According to r2SCAN+rVV10, ordered ZnTe0.2Se0.8 [P3m1] has a net magnetic moment μ of 0.00 μB/atom. At the r2SCAN+U level, Ra2YWO6 [R-3m] shows a net magnetic moment μ of 0.00 μB/atom. According to r²SCAN, Nd2Co3Ga [R-3m] (remark: 4f moments left out) has a net magnetic moment μ of 0.67 μB/atom. According to r²SCAN, MnFe5 [Amm2] has a net magnetic moment μ of 2.96 μB/atom. According to r²SCAN, Zn2Ga2O5 [R3m] has a net magnetic moment μ of 0.00 μB/atom. According to r²SCAN, AcAu2Cd4 [P4_2/mnm] has a net magnetic moment μ of 0.00 μB/atom. At the r²SCAN level, MgB2O4 [Pbcn] shows a net magnetic moment μ of 0.00 μB/atom. At the r2SCAN+rVV10 level, ZnCo2O4 [Fd-3m] shows a net magnetic moment μ of 0.00 μB/atom.